Simulation summary

At the r2SCAN level, Zn5CuZr6 [Immm, orthorhombic] shows a shear modulus of 42.3 GPa, a Young's modulus of 113 GPa, a Poisson ratio of 0.34, a density of 7.13 g/cm³, a hydrostatic bulk modulus of 115 GPa and a universal anisotropy index of 1.4.
At the rMS-RPBEl level, cubic perovskite BaNbO3 [Pm-3m] (+1% biaxial strain in the (110) plane) shows a density of states within about 0.2 eV of the Fermi level of 0.260 states/eV per atom, an energy relative to the unstrained cell of 2.249 meV/atom and a mean in-plane stress, positive in tension of 2.882 GPa.
According to rev-vdW-DF2, ZnGeTe2 [R3m] has a bulk modulus of 39 GPa.
At the r2SCAN level, In2CdIrRb [P4/mmm, tetragonal] shows an interband ε2 (0.5 eV) of 0.35, an interband ε2 (0.75 eV) of 0.13, an interband ε2 (1 eV) of 0.19, an interband ε2 (1.25 eV) of 0.78, an interband ε2 (1.5 eV) of 3.7 and an interband ε2 (2 eV) of 12.
According to r2SCAN + spin-orbit coupling, p-type carriers in Cu2CaO2 [I4_1/amd, tetragonal] has a Seebeck coefficient at 600 K (doping 1e+18 per cm³) of 738 μV/K, a Seebeck coefficient at 600 K (doping 1e+19 per cm³) of 540 μV/K, a Seebeck coefficient at 600 K (doping 1e+20 per cm³) of 343 μV/K and a Seebeck coefficient at 600 K (doping 1e+21 per cm³) of 159 μV/K.
At the r2SCAN level, Y2AsSe [I4_1/amd, tetragonal] shows an electrons per atom (filled shells, Y 4d) of 2.1, an electrons per atom (filled shells, As 4s) of 1.5, a band centre from the Fermi level (filled shells, As 4s) of -11.51 eV, an electrons per atom (filled shells, As 4p) of 4.0, a band centre from the Fermi level (filled shells, As 4p) of -3.37 eV and an electrons per atom (filled shells, Se 4p) of 4.6.
According to LDA, Pd2RhSc [P4/mmm, tetragonal] (remark: without LO-TO splitting) has a highest zone-center phonon of 241 cm⁻¹.
According to r2SCAN, Ir2Ni [Pnma, orthorhombic] has a magnetic moment of 0.38 μB per atom.
According to r2SCAN+U, UTlF5 [P2_1/c, monoclinic] has a hole mass (along c) of 8.8 m_e.
According to r2SCAN, CdBeGe2P4 [I-4, tetragonal] (remark: signs depend on the cell's orientation) has a Pockels coefficient (r41) of 2.25 pm/V, a Pockels coefficient (r63) of 2.21 pm/V, a Pockels coefficient (r51) of 0.48 pm/V and a Pockels coefficient (r13) of 0.46 pm/V.
At the PET-OMAD-S (machine-learned potential) level, ordered Sn0.125Ge0.25Si0.625 [I-42m, tetragonal] shows a lowest optical phonon at the zone centre (negative if imaginary) of 86.31 cm⁻¹.
At the r2SCAN+rVV10 level, InAsTe3 [Cm, monoclinic] shows a magnetic moment of 0.00 μB per atom.
According to r2SCAN, AlZn2AsO6 [C2/c, monoclinic] (T = 600 K) has a frequency below which heat is carried in 100 nm grains (50%) of 75 cm-1 and a frequency below which heat is carried in 100 nm grains (90%) of 279 cm-1.
According to r2SCAN, Au5Ga [P21/m] has a field gradient Vzz (Ga) of -2.88 ×10²¹ V/m², a field gradient's asymmetry (Ga) of 0.24, a quadrupole coupling size (Ga) of 11.9 MHz and a highest NQR line (Ga) of 6.01 MHz.
According to DD-r2SCANH with spin-orbit coupling, ScCuBa2O4 [P4/mmm, tetragonal] has an excess of the least direct gap over the band gap by DD-r2SCANH of 0.13 eV.
According to HSE06+D3(BJ), FeAs2O [Pmc2_1, orthorhombic] (-2.4% strain applied along the [100] axis) has a magnetic moment of 0.00 μB per atom.
At the r2SCAN level, double perovskite OsBa2LiO6 shows a colour CIELAB (L*) of 58, a colour CIELAB (a*) of 0.00, a colour CIELAB (b*) of -7 and a colour CIELAB (C*) of 7.
According to r2SCAN+U, Co2SiO4 [Fd-3m] has an electron density of states mass of 8.7 m_e, an effective density of conduction states at 300 K of 6.4e+20 per cm³, a distance to the next conduction band of its spin of 0.00 eV, a distance to the conduction bottom of the other spin of 0.94 eV, a hole mass of 4.8 m_e and a hole density of states mass of 3.3 m_e.
At the r2SCAN + spin-orbit coupling level, Cd2Sn2As3P [C2] (remark: The undoped crystal's own electrons and holes change the coefficient by 10 μV/K or more up to 10¹⁸ per cm³ at 300 K, up to 10¹⁹ at 600 K and up to 10¹⁹ at 900 K, and the second set's often at heavier doping and lower temperature too. Those values, of which some even have their sign reversed, hang on the gap, and on giving electrons and holes the same relaxation time. r2SCAN usually makes a gap too narrow. HSE06 gives these bands a gap of 0.50 eV) shows a undoped conductivity over relaxation time (best conducting, 300 K) of 0.045 ×10¹⁸ per Ω m s, a undoped conductivity over relaxation time (best conducting, 600 K) of 0.48 ×10¹⁸ per Ω m s, a undoped conductivity over relaxation time (best conducting, 900 K) of 1.3 ×10¹⁸ per Ω m s, a undoped conductivity over relaxation time (second, 300 K) of 0.034 ×10¹⁸ per Ω m s, a undoped conductivity over relaxation time (second, 600 K) of 0.39 ×10¹⁸ per Ω m s and a undoped conductivity over relaxation time (second, 900 K) of 1.1 ×10¹⁸ per Ω m s.
At the r2SCAN level, Pt3IrY2Ge4 [P-4m2, tetragonal] shows a plasma frequency of 4.46 eV, a rms Fermi velocity of 5.64 ×10⁵ m/s, a resistivity times mean free path of 14.6 ×10⁻¹⁶ Ω m², a lowest plasma frequency of 4.45 eV, a highest plasma frequency of 4.47 eV and a resistivity times mean free path along best axis of 14.4 ×10⁻¹⁶ Ω m².
At the r2SCAN level, RhNi2Sc3 [P4/mmm, tetragonal] shows a field gradient Vzz (Ni) of 0.20 ×10²¹ V/m², a field gradient's asymmetry (Ni) of 0.00, a quadrupole coupling size (Ni) of 0.777 MHz, a highest NQR line (Ni) of 0.389 MHz, a field gradient Vzz (Rh) of 2.35 ×10²¹ V/m² and a field gradient's asymmetry (Rh) of 0.00.
At the HSE06 level, the (001) surface of BaYF5 [C2/c] (ending in F over F and BaYF, from the bulk band edges) shows a surface electron affinity of 0.28 eV.
According to PBEsol, RbZn4P2As [P4/mmm] has a formation energy of -0.27 eV per atom.
At the r2SCAN level, Sn8FeCa4 [Pmm2, orthorhombic] shows a sizes of spin moments (with spin-orbit coupling, Fe) of 2.53 μB.